| Compound | Space group | Theory | Remark | Result |
|---|---|---|---|---|
| Mg2ThS4 | Cmmm | SevenNet-l3i5 (machine-learned potential) | - | unit cell volume 321.6 Å³; number of formula units Z 2 |
| Nb4W5Co | No. 123 | DFT (PBEsol) | - | volume of the conventional unit cell 158.2 Å³; number of atoms in the cell 10 |
| Cs2Hg2I5Br | No. 5 | r2SCAN meta-GGA | - | unit cell volume 942.0 Å³; number of formula units Z 2; volume per atom 47.10 Å³ |
| WReS3Se | Cm | rVV10 | - | volume of the unit cell (12 atoms) 230.1 Å³ |
| Tl2Cd3Cl8 | No. 166 | r2SCAN+rVV10 | - | volume of the unit cell (hexagonal axes) 1139 Å³; number of atoms in the cell 39 |
| SrPbAlTaO6 | F-43m | r2SCAN meta-GGA | - | unit-cell volume 478.0 Å³; number of atoms in the cell 40 |
| Y2CuAl3 | No. 156 | DFT (PBEsol) | - | unit cell volume 120.3 Å³; number of formula units Z 1 |
| Ba5V5O14 | P-3m1 | r2SCAN meta-GGA | - | unit cell volume 347.3 Å³; number of atoms in the cell 24 |
| Ga5N2PSbAs | No. 8 | HSE06 hybrid DFT | - | conventional cell volume 360.8 Å³; number of atoms in the cell 20 |
| YAgSeTe | No. 12 | HSE06 hybrid DFT | - | unit cell volume (Z = 4) 436.4 Å³ |
| 2H-SiC | - | WC | - | conventional cell volume (4 atoms) 42.09 Å³ |
| ZrSe2 | No. 227 | HSE06 hybrid DFT | - | unit cell volume 1269 Å³; number of formula units Z 16; volume per atom 26.44 Å³ |
| Na3GaS3 | No. 14 | r2SCAN meta-GGA | - | unit-cell volume 626.9 Å³; number of formula units Z 4 |
| Pb2Sn2SeTe3 | No. 47 | DFT (PBEsol) | - | cell volume 248.5 Å³; number of formula units Z 1 |
| SiSn | No. 44 | r2SCAN meta-GGA | - | unit-cell volume 324.4 Å³; number of formula units Z 6; volume per atom 27.04 Å³ |
| Fe2GeO5 | No. 58 | HSE06 hybrid DFT | - | unit cell volume 408.6 Å³; number of formula units Z 4; volume per atom 12.77 Å³ |
| Y11Ga20SbO48 | F222 | r2SCANh | - | cell volume (Z = 4) 3686 Å³ |
| Ga4BiSb3 | No. 107 | DFT (PBE) | doubtful | unit cell volume 425.0 Å³; number of atoms in the cell 16 |
| Zn3BeS4 | P-4m2 | r2SCAN meta-GGA | - | unit cell volume 145.8 Å³; number of atoms in the cell 8 |
| PtPd2In | No. 123 | r2SCAN meta-GGA | - | cell volume 64.16 Å³; number of formula units Z 1 |
| GeSeS | No. 24 | r2SCAN+rVV10 | - | unit cell volume (Z = 4) 302.3 Å³ |
| VP2 | No. 191 | HSE06 hybrid DFT | - | volume of the conventional unit cell (Z = 1) 37.98 Å³ |
| AcHgTl | No. 194 | r2SCAN+rVV10 | - | cell volume (6 atoms) 181.3 Å³; volume per atom 30.22 Å³ |
| Zn2Ni2O5 | Cmm2 | r2SCAN+U | - | cell volume V 1426 Å³; number of formula units Z 16 |